First-principles data

Crystal, Space group, Theory, Remark, Result
C14H13Ag2NO5P2, P-1, r2SCAN+rVV10, -, unit-cell volume 797.0 Å³; number of formula units Z 2
K2CaGeO4, I-4, BEEF-vdW, -, unit-cell volume 296.4 Å³; number of formula units Z 2
MgSnO2, I4mm, LDA, -, unit cell volume (8 atoms) 134.8 Å³
WC-type NbN, -, PET-OMAD-S (machine-learned potential), -, unit-cell volume 21.33 Å³; number of formula units Z 1
AlMoN2, P-3m1, revPBE, -, conventional cell volume 37.83 Å³; number of formula units Z 1
In3Al2N4Sb, R3m, GGA-PBEsol, -, unit cell volume (hexagonal axes) 493.0 Å³; number of atoms in the cell 30
ZrTa2W3, P2/m, MACE-MPA-0 (machine-learned potential), -, volume of the conventional unit cell (Z = 1) 105.3 Å³
MnCrWO6, C2, r2SCAN+U, -, conventional cell volume (Z = 2) 187.9 Å³; volume per atom 10.44 Å³
LiBS3, P21/c, r2SCAN+rVV10, -, cell volume V (20 atoms) 360.2 Å³; volume per atom 18.01 Å³
Ag2Te, P212121, PET-OMAD-S (machine-learned potential), -, volume of the unit cell 265.4 Å³; number of formula units Z 4
HgZn(SH)SCl, P21/m, HSE06+D3, -, volume of the unit cell 249.1 Å³; number of formula units Z 2
HfNb3Ga2C2, P3m1, r²SCAN, -, conventional cell volume (Z = 1) 118.6 Å³
YIn(PO4)2, I-4m2, HSE, -, unit cell volume (24 atoms) 276.7 Å³
In4P, P-3m1, GGA-PBEsol, -, conventional cell volume 121.3 Å³; number of atoms in the cell 5
Ge2S3I2, P-3, r2SCAN+D4, -, volume of the unit cell (Z = 4) 941.9 Å³; volume per atom 33.64 Å³
KCoSe2, C2/c, GGA-PBEsol, not the ground state, conventional cell volume 382.2 Å³; number of atoms in the cell 16
SnGe2N4, P21/m, MACE-MPA-0 (machine-learned potential), -, unit cell volume 197.1 Å³; number of atoms in the cell 14
Zr3PtNiCuAl3, P-6, MACE-MPA-0 (machine-learned potential), -, cell volume V (Z = 1) 151.7 Å³
MgHf2Au3, P4/mmm, r2SCAN+rVV10, -, conventional cell volume (Z = 1) 110.4 Å³; volume per atom 18.41 Å³
Re3TcC2, Pmn21, r²SCAN, -, volume of the unit cell (12 atoms) 137.4 Å³
ZrZn5, P2/m, r2SCAN+D3(BJ)-ATM, -, conventional cell volume (Z = 1) 92.59 Å³
La2OS2, P4/nmm, MACE-MPA-0+D3(BJ) (machine-learned potential), -, volume of the unit cell 233.5 Å³; number of atoms in the cell 10; volume per atom 23.35 Å³
Mg6InBi, P4/mmm, r²SCAN, -, cell volume V 183.8 Å³; number of atoms in the cell 8; volume per atom 22.97 Å³
ZrCo4Ga3, P4/mmm, r²SCAN, -, volume of the conventional unit cell (8 atoms) 102.8 Å³